DFT results

r2SCAN predicts that LaB4 (P4/mbm) has a ΔEf of -0.6 eV per atom.
r2SCAN predicts that Mg16Al12P (R3m) has an average Bader charge of Mg of 1.38 e, an average Bader charge of Al of -1.70 e and an average Bader charge of P of -1.72 e.